First-principles data

crystal & space group & functional & magnetic moment [Bohr magnetons per atom] \\
\hline
orthorhombic Sr4TiRuO8 & Cmmm, no. 65 & hybrid DFT (HSE06) & 0.14 \\
monoclinic Na4Pd2TeSe2S & Cm, no. 8 & vdW-DF3-opt2 & 0.00 \\